{"compound": "monoclinic intermetallic Nb2GaAl", "space_group": "P21/m, monoclinic", "method": "r²SCAN", "volume of the conventional unit cell [Å³]": 133.1, "number of formula units Z": 2}
{"compound": "tetragonal intermetallic Ti2Ru4NiAl3", "space_group": "P4mm, tetragonal", "method": "PET-OMat-S (machine-learned potential)", "conventional cell volume [Å³]": 137.9, "number of atoms in the cell": 10, "volume per atom [Å³]": 13.79}
{"compound": "monoclinic thallium manganese iron oxide (TlMn3Fe4O12)", "space_group": "C2/m, monoclinic", "method": "PBE+U", "conventional cell volume [Å³]": 430.4, "number of atoms in the cell": 40}
{"compound": "tetragonal barium antimonide (Ba2Sb)", "space_group": "I4/mmm, tetragonal", "method": "r²SCAN", "unit cell volume [Å³]": 523.7, "number of atoms in the cell": 12}
{"compound": "IrInO4", "space_group": "I41md", "method": "HSE06", "conventional cell volume (24 atoms) [Å³]": 279.1}
{"compound": "monoclinic Al4In2N3P3", "space_group": "Cm, monoclinic", "method": "HSE06", "unit cell volume [Å³]": 395.1, "number of formula units Z": 2, "volume per atom [Å³]": 16.46}
{"compound": "Bi3SbO4F4", "space_group": "Cm", "method": "rVV10", "unit cell volume (Z = 2) [Å³]": 364.5}
{"compound": "orthorhombic BaV2O6·H2O", "space_group": "P212121, orthorhombic", "method": "PBE0", "conventional cell volume [Å³]": 672.0, "number of formula units Z": 4}